| Formula | Symmetry | Method | Result |
|---|---|---|---|
| Sc2PdAl | Fm-3m, no. 225 | DFT-r2SCAN | imaginary part of the interband dielectric function at 3 eV 9.3; imaginary part of the interband dielectric function at 5 eV 12 |
| Sr2RuH6 | Fm-3m, no. 225 | DFT-r2SCAN | magnetic moment per atom 0.00 μB per atom |
| Sc12TiCu13O26 | R-3, no. 148 | r²SCAN+D3(BJ)-ATM | calculated max. energy gap near E_F 1.927 eV; calculated energy of the lowest unoccupied state relative to the highest occupied state 0.000 eV |
| BaMgPdGa | R3m, no. 160 | DFT-r2SCAN | occupation n_5p per Ba atom 6.0; Ba 5p-band center vs. E_F (occupied states) -14.28 eV; occupation n_4d per Pd atom 9.5; Pd 4d-band center vs. E_F (occupied states) -3.07 eV; occupation n_4s per Ga atom 1.5; Ga 4s-band center vs. E_F (occupied states) -6.26 eV |